crystal, space group, theory, electron-phonon coupling constant λ, electrons' mean free path at 300 K [nm]
zirconium molybdenum carbide ZrMo2C2, Immm, DFT (PBEsol), 0.930, 3.497